Calculated properties

compound  space group  theory  result
In3GaS4  I422  GGA-PBEsol  cell volume V 368.7 Å³; number of atoms in the cell 16; volume per atom 23.05 Å³
wurtzite GaP  P63mc  GGA-PBE  cell volume V (4 atoms) 85.19 Å³
L12 InMg$_3$  -  DFT-LDA  cell volume V (Z = 1) 85.23 Å³; volume per atom 21.31 Å³
CaCu5-type LaCu5  P6/mmm  r2SCAN meta-GGA  cell volume V (6 atoms) 93.24 Å³
TlCuMg23Cd7S32  Cm  r2SCANh  cell volume V (Z = 2) 2967 Å³
La$_3$NiPt$_2$ intermetallic  Pnma  r2SCAN meta-GGA  cell volume V (Z = 4) 599.0 Å³; volume per atom 24.96 Å³
Bi8ZrAs7S24  P1  r2SCAN+rVV10  cell volume V (Z = 1) 964.8 Å³; volume per atom 24.12 Å³
bct In  -  GGA-PBE  cell volume V 55.02 Å³; number of atoms in the cell 2
Ga$_2$In$_2$N$_3$As  Cm  GFN1-xTB (tight binding)  cell volume V (16 atoms) 271.8 Å³
Pd5Al6  Immm  r2SCAN meta-GGA  cell volume V 328.7 Å³; number of atoms in the cell 22
Hf2ZrSnO8  Pmm2  GGA-PBEsol  cell volume V (12 atoms) 133.2 Å³; volume per atom 11.10 Å³
SnGe  Imm2  r2SCAN meta-GGA  cell volume V (12 atoms) 344.8 Å³
BaZnO2  P3121  r2SCAN+U  cell volume V (Z = 3) 201.5 Å³
ordered Hf$_{0.875}$Zr$_{0.125}$O$_2$  P-42m  r2SCAN meta-GGA  cell volume V 337.2 Å³; number of atoms in the cell 24
Sc$_6$TeO$_{12}$  R-3  r2SCAN meta-GGA  cell volume V (hexagonal axes) 651.7 Å³; number of formula units Z 3
ordered CdS$_{0.25}$Se$_{0.75}$  R-3m  GGA-PBEsol  cell volume V (hexagonal axes) 518.6 Å³; number of atoms in the cell 24; volume per atom 21.61 Å³
strontium zinc tungsten oxide (Sr$_2$ZnWO$_6$)  I4/m  HSEsol  cell volume V 243.0 Å³; number of formula units Z 2
thallium gold chloride (TlAuCl$_4$)  P-1  r2SCAN+rVV10  cell volume V (6 atoms) 163.2 Å³
Si$_2$GeSn  P2/m  r2SCAN meta-GGA  cell volume V 193.1 Å³; number of formula units Z 2
Ta3SnC4  Pm  PET-OMat-S (machine-learned potential)  cell volume V 110.4 Å³; number of atoms in the cell 8
Ag$_2$Rb$_2$SeTe  P-6m2  DFT-LDA  cell volume V (6 atoms) 176.3 Å³
gadolinium copper oxide (GdCuO$_2$)  R-3m  r2SCAN+U+rVV10  cell volume V (hexagonal axes, Z = 3) 190.7 Å³; volume per atom 15.89 Å³
Cd5S4Te  R3m  MACE-MPA-0 (machine-learned potential)  cell volume V (hexagonal axes) 846.2 Å³; number of formula units Z 3
lanthanum zirconium oxide (La$_4$Zr$_3$O$_{12}$)  R-3  r2SCAN meta-GGA  cell volume V (hexagonal axes) 787.7 Å³; number of formula units Z 3
zirconium tin oxide (ZrSnO$_4$)  Pmmm  r2SCAN meta-GGA  cell volume V (12 atoms) 150.6 Å³
Pd2AuIn2  P3m1  DFT-LDA  cell volume V (Z = 1) 92.17 Å³
magnesium selenide (Mg$_{35}$Se)  Pm  r2SCAN meta-GGA  cell volume V (Z = 1) 814.0 Å³; volume per atom 22.61 Å³
L10 HgPd  -  MACE-MPA-0 (machine-learned potential)  cell volume V (Z = 1) 36.07 Å³
C$_{16}$H$_{10}$N$_2$OS  P-1  r2SCAN+rVV10  cell volume V (60 atoms) 631.8 Å³; volume per atom 10.53 Å³
strontium palladium tin germanide (Sr$_2$Pd$_4$SnGe$_3$)  P-4m2  r2SCAN meta-GGA  cell volume V 205.7 Å³; number of formula units Z 1
Pt$_3$Ti$_2$S$_3$Se$_7$  P3m1  r2SCAN+D3(BJ)  cell volume V (15 atoms) 313.5 Å³; volume per atom 20.90 Å³
FeIr$_6$Pd intermetallic  P4/mmm  GGA-PBE  cell volume V (8 atoms) 114.2 Å³